First-principles data

GdDyCu2O2Se2 (P4mm)
functional: HSE06
remark: 4f levels left out
calculated smallest direct gap: 2.41 eV

MnFe(100) surface (Pmma)
functional: r2SCAN
E_vac − E_F: 4.43 eV

Mg2RhIn5 (Cmcm)
functional: r2SCAN
rhodium 4d occupation number per atom: 8.7
normalized first moment of the occupied Rh 4d projected density of states about E_F: -2.38 eV
indium 5s occupation number per atom: 1.3
normalized first moment of the occupied In 5s projected density of states about E_F: -5.28 eV
indium 5p occupation number per atom: 2.1
normalized first moment of the occupied In 5p projected density of states about E_F: -3.35 eV

RuRh5B4 (C2/m), 99Ru Mössbauer spectrum
functional: r2SCAN
Ru isomer shift relative to Ru metal: -0.30 mm/s
e²qQ for Ru: -0.70 mm/s
V_zz at the Ru nucleus: -8.98 ×10²¹ V/m²
electric field gradient asymmetry η at the ruthenium nucleus: 0.06

YCo2Zn4 (I4/mmm)
functional: r2SCAN
rigidity modulus: 60.2 GPa
Young modulus: 153 GPa
Poisson's ratio: 0.27
ρ_calc: 7.57 g cm⁻³
B: 112 GPa
A^U: 0.50

Bi4O3(BO3)2 (P21/c)
functional: HSEsol
calculated smallest direct gap: 4.01 eV
measured: band gap = 3.02 eV

TiNi6Ga (P4/mmm), wavelength: 555, thickness: 200
functional: PBEsol
b* (yellowness/blueness): 2
C* (CIE L*C*h): 4
solar absorptance of a flat surface: 35 %
luminous transmittance in daylight (200 nm film): 0.00 %
width of the hyperbolic energy window: 0.00 eV
reflectance contrast between polarisations at 555 nm: 2 points

KLuBeF6 (P21/m)
functional: r2SCAN
first-neighbor distance r(Be–F): 1.53 Å
first-neighbor distance r(Lu–F): 2.20 Å
first-neighbor distance r(K–F): 2.72 Å

BeO(11-20) on top of trigonal SiO2(01-11)
functional: r2SCAN+rVV10 with HSE06 band edges
valence-band offset (BeO minus SiO2): -0.44 eV
conduction-band offset (BeO minus SiO2): 1.29 eV

HfVSnS6 (P3m1), spins alternating (10-10) planes
functional: LDA
magnetic moment: 0.00 μ_B/atom

amorphous Si46C25N19H10 at 2.580 g/cm³
functional: r2SCAN+rVV10
remark: a learned potential made the glass
phonon heat capacity C_v(100 K) in the harmonic approximation: 0.180 J/g·K
phonon heat capacity C_v(150 K) in the harmonic approximation: 0.352 J/g·K
phonon heat capacity C_v(200 K) in the harmonic approximation: 0.513 J/g·K
phonon heat capacity C_v(250 K) in the harmonic approximation: 0.653 J/g·K
phonon heat capacity C_v(300 K) in the harmonic approximation: 0.767 J/g·K
phonon heat capacity C_v(400 K) in the harmonic approximation: 0.933 J/g·K

Ir4InSn6 (I-42m)
functional: r2SCAN
wavelength of the reflectance dip: 670 nm
reflectivity at the dip wavelength: 40 %

BaSrCaFeO6 (P42/mmc)
functional: r2SCAN+rVV10
remark: doubtful: it includes the strain energy of another functional's geometry
formation energy from the elements: -2.44 eV atom⁻¹

GeV2O7 (C2/m)
functional: HSE06
calculated smallest direct gap: 1.65 eV
calculated band gap with SOC: 1.48 eV

K2Na2Sm4Nb2O13 (C2/c)
functional: HSE06
remark: 4f levels left out
calculated smallest direct gap: 5.53 eV

Ca3Cd(CO3)4 (R32)
functional: r2SCAN
V_zz at the Ca nucleus: -1.90 ×10²¹ V/m²
electric field gradient asymmetry η at the calcium nucleus: 0.45
Ca NQCC (absolute value): 1.88 MHz
maximum calcium nuclear quadrupole resonance (NQR) frequency: 0.394 MHz
V_zz at the Cd nucleus: -2.29 ×10²¹ V/m²
electric field gradient asymmetry η at the cadmium nucleus: 0.00

V6W (R-3)
functional: PBEsol+DMFT
calculated bandgap energy: 0.00 eV

Ti2Pd2AlSb (I-42d), Pd vacancy
functional: r2SCAN with HSE06 band edges
remark: further charges may be stable
(+/0) CTL above the VBM: 0.20 eV
donor ionization energy (+/0): 0.66 eV

InSb2O4Br (P4/mmm)
functional: r2SCAN
hull distance: 20 meV per atom
cohesive energy: 3.96 eV atom⁻¹
ρ_calc: 6.58 g cm⁻³
SOC-corrected formation energy: -1.421 eV atom⁻¹

Na2LiGdI6 (C2)
functional: r2SCAN+rVV10
magnitude of m_s(Gd) with SOC: 6.98 Bohr magnetons
total spin moment M_spin with spin–orbit coupling (SOC): 6.98 μB per formula unit

LiDySe2 (R-3m)
functional: r2SCAN
density of states effective mass for electrons: 1.1 m_e
effective density of states for electrons at T = 300 K: 3.1e+19 per cm³
CB1–CB2 separation: 2.66 eV
hole mass: 0.77 m_e
valence-band density-of-states effective mass: 2.1 m_e
effective DOS N_v (T = 300 K): 7.8e+19 per cm³

Sr6InCr(BO3)6 (R-3), at 600 K
functional: r2SCAN+U
50% thermal conductivity accumulation frequency at 100 nm grain size: 58 cm⁻¹
90% thermal conductivity accumulation frequency at 100 nm grain size: 165 cm⁻¹

Ag3SbS4 (Pmn21)
functional: r2SCAN with spin–orbit coupling
remark: The undoped crystal's own electrons and holes change the coefficient by 10 μV/K or more up to 10¹⁸ per cm³ at 600 K and up to 10¹⁹ at 900 K, and the second set's often at heavier doping and lower temperature too. Those values, of which some even have their sign reversed, hang on the gap, and on giving electrons and holes the same relaxation time. r2SCAN usually makes a gap too narrow. HSE06 gives these bands a gap of 1.20 eV
number density of carriers of each sign without doping at 300 K: 3.3e+14 per cm³
number density of carriers of each sign without doping at 600 K: 1.7e+17 per cm³
number density of carriers of each sign without doping at 900 K: 2.1e+18 per cm³

InAl4P3Sb2(11-20) surface (R3m), 8.2 Å film
functional: PBEsol
CBM depth below vacuum: 4.27 eV